Simulation summary

1. orthorhombic SrTiO<sub>3</sub> (space group Amm2, #38): MACE-MPA-0 (machine-learned potential) cell volume (Z = 2) 123.7 Å³
2. Nb3SbS6 (space group P-1): r²SCAN+rVV10 unit-cell volume 834.4 Å³, number of formula units Z 4, volume per atom 20.86 Å³
3. triclinic GaRh<sub>2</sub>V<sub>3</sub>O<sub>12</sub> (space group P-1, #2): r²SCAN+U cell volume 466.2 Å³, number of formula units Z 2
4. tetragonal AgCu<sub>2</sub>Zn<sub>3</sub> (space group P4/mmm, #123): SevenNet-l3i5 (machine-learned potential) (remark: doubtful: it relaxed to a cell whose proportions differ from the given one's by over 8%) volume of the conventional unit cell 84.82 Å³, number of atoms in the cell 6, volume per atom 14.14 Å³
5. CsY2Zr2N5 (space group R-3m): r²SCAN volume of the conventional unit cell (hexagonal axes) 458.1 Å³, number of formula units Z 3
6. tetragonal YCu<sub>12</sub> (space group I4/mmm, #139): r²SCAN cell volume V (26 atoms) 335.4 Å³
7. monoclinic Y<sub>2</sub>Se<sub>3</sub> (space group C2/c, #15): GGA-PBEsol cell volume 556.1 Å³, number of atoms in the cell 20
8. Y8Al3N6 (space group P-3m1): r²SCAN conventional cell volume (Z = 2) 568.8 Å³
9. cubic NbSi (space group P2<sub>1</sub>3, #198): r²SCAN conventional cell volume 128.3 Å³, number of formula units Z 4, volume per atom 16.04 Å³
10. orthorhombic ordered AlP<sub>0.5</sub>As<sub>0.5</sub> (space group Pmc2<sub>1</sub>, #26): GGA-PBEsol conventional cell volume (8 atoms) 173.6 Å³
11. trigonal Li<sub>3</sub>LaBi<sub>2</sub> (space group P-3m1, #164): r²SCAN+D3(BJ)-ATM conventional cell volume (6 atoms) 144.5 Å³, volume per atom 24.08 Å³
12. Au2CuInSn4 (space group Pmn21): GGA-PBEsol cell volume V 367.1 Å³, number of formula units Z 2, volume per atom 22.94 Å³